Computed values

PET-OMat-S (machine-learned potential) predicts that cubic GaMn2W (Fm-3m, no. 225) has a cell volume V (16 atoms) of 207.6 Å³ and a volume per atom of 12.97 Å³.

r2SCAN+SOC gives rhombohedral InNZr2 (R-3m, no. 166) a cell volume V (hexagonal axes, 12 atoms) of 209.7 Å³ and a volume per atom of 17.48 Å³.